Computed values

Q: What does r2SCAN+U give for potassium chromium oxide (K2CrO3) (C2/c)?
A: The cell volume (Z = 4) is 367.9 Å³ and the volume per atom is 15.33 Å³.

Task: estimate the DFT (PBEsol) result for PbFe2OS2 (Pmmn).
Answer: cell volume (Z = 2) 208.8 Å³

Q: What does DFT (PBEsol) give for Nd2Ti2O5Se (P4/mmm)?
A: The cell volume (Z = 1) is 138.2 Å³ and the volume per atom is 13.82 Å³.

Task: estimate the r2SCAN meta-GGA result for barium indium oxide (Ba2In2O5) (P4/mmm).
Answer: cell volume 148.1 Å³ and number of atoms in the cell 9

Q: What does GFN1-xTB (tight binding) give for Si3Ge5 (P-43m)?
A: The cell volume is 187.4 Å³ and the number of formula units Z is 1.

Task: estimate the r2SCAN meta-GGA result for CaPd6B3 (P-6m2).
Answer: cell volume 154.5 Å³ and number of formula units Z 1

Q: What does SevenNet-0 (machine-learned potential) give for intermetallic CaIr2Al3 (P4/mmm) (remark: doubtful: it relaxed to a cell whose proportions differ from the given one's by over 8%)?
A: The cell volume is 99.63 Å³ and the number of formula units Z is 1.

Q: What does DFT (PBEsol) give for Pd2PtCd2O8 (C2/m)?
A: The cell volume (26 atoms) is 325.9 Å³ and the volume per atom is 12.53 Å³.

Q: What does r2SCAN+U give for potassium silver neptunium bromide (KAg2NpBr8) (P-1)?
A: The cell volume is 411.5 Å³ and the number of atoms in the cell is 12.

Q: What does DFT (PBEsol) give for Zr2N2O (I4/mmm)?
A: The cell volume is 175.2 Å³, the number of formula units Z is 2 and the volume per atom is 17.52 Å³.

Q: What does HSEsol give for intermetallic La2NiGa3 (Pmm2)?
A: The cell volume (Z = 1) is 130.7 Å³.

Task: estimate the DFT (PBEsol) result for intermetallic NbRh (Cmmm).
Answer: cell volume (8 atoms) 123.3 Å³ and volume per atom 15.41 Å³

Task: estimate the r2SCAN meta-GGA result for disilver selenide (Ag2Se) (Pn-3m).
Answer: cell volume (Z = 2) 180.6 Å³ and volume per atom 30.09 Å³

Task: estimate the r2SCAN+U+rVV10 result for sodium copper nickel fluoride (NaCuNi2F7) (C2/c).
Answer: cell volume 503.8 Å³ and number of formula units Z 4

Task: estimate the DFT (PBEsol) result for Rh2Ga2Ge (P-3m1).
Answer: cell volume (5 atoms) 77.47 Å³ and volume per atom 15.49 Å³

Task: estimate the DFT (PBEsol) result for thallium thorium tin sulfide (Tl2ThSnS4) (P2/m).
Answer: cell volume 215.7 Å³ and number of formula units Z 1

Task: estimate the PBE+U result for Zn2Mn3SbO8 (P6_3mc).
Answer: cell volume (28 atoms) 333.8 Å³ and volume per atom 11.92 Å³

Q: What does r2SCAN meta-GGA give for SnTaNbS5O (Cm)?
A: The cell volume (18 atoms) is 405.3 Å³ and the volume per atom is 22.52 Å³.

Task: estimate the SevenNet-l3i5 (machine-learned potential) result for barium manganese indium oxide (Ba2MnIn2O6) (R-3m).
Answer: cell volume (hexagonal axes) 612.6 Å³ and number of formula units Z 3

Task: estimate the HSE06 hybrid DFT result for Mg2PbSiSb4 (I-4).
Answer: cell volume (16 atoms) 528.1 Å³

Q: What does DFT (PBEsol) give for lutetium scandium indium nitride (LuScIn2N4) (Cmmm)?
A: The cell volume (16 atoms) is 198.3 Å³ and the volume per atom is 12.39 Å³.

Task: estimate the r2SCAN+D3(BJ) result for gallium aluminum oxide (Ga3AlO6) (R-3).
Answer: cell volume (hexagonal axes) 572.1 Å³, number of formula units Z 6 and volume per atom 9.535 Å³

Task: estimate the PET-OMat-S (machine-learned potential) result for intermetallic BaMn2Sn2 (I4/mmm).
Answer: cell volume 265.4 Å³, number of formula units Z 2 and volume per atom 26.54 Å³

Task: estimate the r2SCAN+rVV10 result for copper platinum sulfide (CuPtS2) (P2_1).
Answer: cell volume (Z = 4) 277.4 Å³